Computed values

The 189Os nuclear gamma resonance (NGR) spectrum of OsCl2F3 (space group P-1, #2) was studied in r2SCAN+rVV10, where its isomer shift against a source of ¹⁸⁹Ir (Os) equals 0.21 mm/s. Within DFT (r2SCAN), the 189Os nuclear gamma resonance (NGR) spectrum of radium calcium osmium oxide RaCaOsO6 (space group P312, #149) is found to have an isomer shift against a source of ¹⁸⁹Ir (Os) of -2.79 mm/s. Within DFT (r2SCAN), the 189Os nuclear gamma resonance (NGR) spectrum of sodium calcium osmium oxide NaCa2OsO6 (space group P21/c, #14) is found to have an isomer shift against a source of ¹⁸⁹Ir (Os) of -1.97 mm/s. Within DFT (r2SCAN), the 189Os nuclear gamma resonance (NGR) spectrum of radium actinium osmium oxide Ra2AcOsO6 (space group Fm-3m, #225) is found to have an isomer shift against a source of ¹⁸⁹Ir (Os) of -0.20 mm/s.